{"compound": "VMnRu2", "space_group": "Fm-3m", "system": "Mössbauer hyperfine parameters of 99Ru", "method": "DFT-r2SCAN", "Ru isomer shift relative to Ru metal [mm/s]": -0.04, "quadrupole coupling eQV_zz at the Ru site [mm/s]": 0.00}
{"compound": "SrRuAgP", "space_group": "P4/nmm", "system": "Mössbauer hyperfine parameters of 99Ru", "method": "DFT-r2SCAN", "Ru isomer shift relative to Ru metal [mm/s]": -0.38, "quadrupole coupling eQV_zz at the Ru site [mm/s]": 0.48, "Ru-site Vzz [×10²¹ V/m²]": 6.19, "EFG asymmetry parameter η at the Ru site": 0.00}
{"compound": "LiRuF5", "space_group": "C2/c", "system": "Mössbauer hyperfine parameters of 99Ru", "method": "DFT-r2SCAN", "Ru isomer shift relative to Ru metal [mm/s]": -0.36, "quadrupole coupling eQV_zz at the Ru site [mm/s]": -1.25, "Ru-site Vzz [×10²¹ V/m²]": -16.1, "EFG asymmetry parameter η at the Ru site": 0.79}
{"compound": "La7Ru2Ag2", "space_group": "Imm2", "system": "Mössbauer hyperfine parameters of 99Ru", "method": "DFT-r2SCAN", "Ru isomer shift relative to Ru metal [mm/s]": 0.17, "quadrupole coupling eQV_zz at the Ru site [mm/s]": -0.52, "Ru-site Vzz [×10²¹ V/m²]": -6.66, "EFG asymmetry parameter η at the Ru site": 0.84}